DFT (r2SCAN) predicts that Ag<sub>4</sub>O<sub>3</sub> (#15) has an E<sub>hull</sub> of 17 meV atom⁻¹, a cohesive energy (E<sub>coh</sub>) of 2.99 eV/atom, a density of states at the Fermi level of 0.20 per eV per atom, a band value of the electronic specific heat coefficient of 3.36 mJ/(mol K²) and a crystallographic density D<sub>x</sub> of 7.09 g/cm3.
DFT (r2SCAN) predicts that GaCu<sub>3</sub>La<sub>2</sub> (#25) has an E<sub>hull</sub> of 24 meV atom⁻¹, a cohesive energy (E<sub>coh</sub>) of 4.06 eV/atom, a density of states at the Fermi level of 0.58 per eV per atom, a band value of the electronic specific heat coefficient of 8.22 mJ/(mol K²) and a crystallographic density D<sub>x</sub> of 6.97 g/cm3.
r2SCAN, harmonic predicts that HfLu<sub>2</sub>O<sub>5</sub> (#62) has a high-to-low edge ratio of the lowest-lying vibrational band gap at the r2SCAN level (1 if no gap opens) of 1, a zero-point vibrational energy (ZPVE) from the r2SCAN meta-GGA of 59.5 meV atom⁻¹ and a vib. entropy (298 K, r2SCAN) of 187.2 J/(mol K).
DFT (r2SCAN) predicts that Sr<sub>2</sub>BN<sub>2</sub>Br (#166) has a 50 K vibrational entropy of 22.8 J/(mol K), a 100 K vibrational entropy of 62.4 J/(mol K), a 200 K vibrational entropy of 124.8 J/(mol K), a 298 K vibrational entropy of 169.8 J/(mol K), a 600 K vibrational entropy of 258.6 J/(mol K) and a 1000 K vibrational entropy of 330.0 J/(mol K).